DFT results

When Ca₂GePd₂Sn₃ (Cm, no. 8) is calculated with DFT-PBEsol, the E_form is -0.70 eV per atom.

We ran DFT-HSE06 on CdPt₂ (P-3m1, no. 164) and found that its V/N is 16.3 A^3/atom.

When NaPaSe₂ (R-3m, no. 166) is calculated with r2SCAN+rVV10, the sodium electric field gradient (V_zz) is -0.15 ×10²¹ V/m², the EFG asymmetry parameter η at the Na site is 0.11, the magnitude of C_Q(Na) is 0.366 MHz, the position of the highest-frequency peak in the sodium NQR spectrum is 0.183 MHz, the selenium electric field gradient (V_zz) is 0.94 ×10²¹ V/m² and the EFG asymmetry parameter η at the Se site is 0.67.

When Pb₄SSe₂Te (P4/mmm, no. 123) is calculated with DFT-PBEsol, the incompressibility is 52 GPa.

We ran DFT-r2SCAN on CaZn7O8 (P3m1) and found that its modulus of rigidity is 36 GPa and its Young's modulus E is 98 GPa.

When SbSc₅Te₄ (I4/m, no. 87) is calculated with r2SCAN+rVV10, the modulus of rigidity is 35.1 GPa, the Young's modulus E is 90.2 GPa, the Poisson's ratio σ is 0.28, the theoretical density is 5.65 g/cc, the bulk modulus (K) is 69.7 GPa and the elastic anisotropy (universal index) is 2.0.

We ran r2SCAN+rVV10 on As₂BaCdK₂ (Pmc2₁, no. 26) and found that its E_form is -0.81 eV per atom.

When Ca₂CrO₆Ru (C2/m, no. 12) is calculated with r2SCAN+U and HSE06, the wavenumber of the most intense infrared band is 567 cm^-1, the maximum IR mode intensity is 2873 km/mol, the ΣI_IR is 15011 km/mol and the wavenumber of the highest-lying longitudinal polar phonon is 794 cm^-1.